crystal	space group	theory	result
trigonal U$_{2}$PN$_{2}$	P$\bar{3}$m1, No. 164	SevenNet-0 (machine-learned potential)	conventional cell volume 81.13 Å³; number of atoms in the cell 5
orthorhombic Ni$_{2}$AuAgSr$_{2}$Si$_{4}$	C222, No. 21	r2SCAN	unit cell volume 363.1 Å³; number of formula units Z 2
orthorhombic In$_{2}$CaO$_{4}$	Cmcm, No. 63	LDA	conventional cell volume 346.0 Å³; number of formula units Z 4
BaPdGa	P-6m2	HSE06	cell volume 82.90 Å³; number of formula units Z 1
SnSb2Te4	R-3m	r2SCAN+rVV10	cell volume (hexagonal axes) 686.2 Å³; number of atoms in the cell 21; volume per atom 32.68 Å³
trigonal ordered ZnSe$_{0.5}$Te$_{0.5}$	P3m1, No. 156	AM05	volume of the conventional unit cell 104.9 Å³; number of atoms in the cell 4
tetragonal Cu$_{5}$Hg	P4/mmm, No. 123	PET-MAD-S 1.6 (machine-learned potential)	unit cell volume (Z = 1) 78.33 Å³
cubic TiTe$_{2}$	Fd$\bar{3}$m, No. 227	PET-OMAD-S (machine-learned potential)	cell volume V 1245 Å³; number of atoms in the cell 48
tetragonal Be$_{2}$EuGe$_{2}$	I4/mmm, No. 139	r2SCAN	unit cell volume 163.5 Å³; number of formula units Z 2
monoclinic C$_{3}$N$_{3}$Cl$_{7}$	Cm, No. 8	PBE+D3	cell volume (26 atoms) 545.2 Å³; volume per atom 20.97 Å³
VTaS4	Pnc2	r2SCAN	unit cell volume 219.3 Å³; number of formula units Z 2
Li4ZnN2	R-3m	MS1	cell volume V (hexagonal axes) 211.0 Å³; number of atoms in the cell 21
trigonal Ca$_{2}$SeF$_{2}$	P$\bar{3}$m1, No. 164	HSE06	unit cell volume (Z = 1) 93.16 Å³; volume per atom 18.63 Å³
rhombohedral Al$_{2}$Zn$_{2}$Pd$_{3}$	R$\bar{3}$m, No. 166	MACE-MPA-0 (machine-learned potential)	volume of the unit cell (hexagonal axes, Z = 3) 330.3 Å³
Sb2SeS2	Pnma	r2SCAN+rVV10	conventional cell volume (Z = 4) 562.0 Å³
orthorhombic Al$_{3}$RhRu$_{4}$NbTi	Amm2, No. 38	PET-OMat-S (machine-learned potential)	unit cell volume (Z = 2) 287.8 Å³
tetragonal Cr$_{2}$Mo$_{3}$	P4/mmm, No. 123	PET-OMat-S (machine-learned potential)	cell volume 141.6 Å³; number of atoms in the cell 10
In	Im-3m	r2SCAN+rVV10	unit cell volume (2 atoms) 52.38 Å³
TiAg8	I4/mmm	SevenNet-0 (machine-learned potential)	cell volume 320.1 Å³; number of formula units Z 2; volume per atom 17.79 Å³
cubic ordered Cd$_{0.75}$Zn$_{0.25}$S	P$\bar{4}$3m, No. 215	PBEsol	conventional cell volume (8 atoms) 186.4 Å³
monoclinic Ni$_{2}$Co$_{3}$	C2/m, No. 12	MACE-MPA-0 (machine-learned potential)	unit-cell volume 109.5 Å³; number of atoms in the cell 10
hexagonal Mg$_{5}$Cd	P$\bar{6}$2m, No. 189	PET-MAD-S 1.6 (machine-learned potential)	cell volume V (6 atoms) 131.3 Å³
Ruddlesden-Popper Ba2ZrO4	I4/mmm	r2SCAN	unit cell volume 239.1 Å³; number of atoms in the cell 14; volume per atom 17.08 Å³
monoclinic CrCaTeO$_{6}$	Cc, No. 9	r2SCAN+U	volume of the conventional unit cell 451.4 Å³; number of atoms in the cell 36